PBEsol run on cubic CsGeI3 (space group Pm-3m) finished: volume of the unit cell = 198.5 Å³, number of atoms in the cell = 5
SevenNet-l3i5 (machine-learned potential) run on CaPbCdO2Cl2 (space group Cm) finished: volume of the unit cell = 304.5 Å³, number of formula units Z = 2, volume per atom = 21.75 Å³
LDA run on fluorite-type nickel disilicide finished: volume of the unit cell (Z = 4) = 152.0 Å³, volume per atom = 12.67 Å³
r²SCAN+rVV10 run on K6CuBiO2 (space group C2/m) finished: volume of the unit cell = 560.6 Å³, number of formula units Z = 2